Cu5As2 (space group Ibam) / DFT (r2SCAN) / Cu–As nearest-neighbor distance: 2.47 Å
MgZrAg (space group P4/nmm) / DFT (PBEsol) / enthalpy of formation: -0.16 eV/atom
SrAt2 (space group P-3m1) / rev-vdW-DF2 / volume per atom: 48.1 Å³/atom
Tl2SnTe5 (space group No. 140) / r2SCAN+rVV10 / electric field gradient V_zz at Sn: -3.01 ×10²¹ V/m² / η of the EFG at Sn: 0.00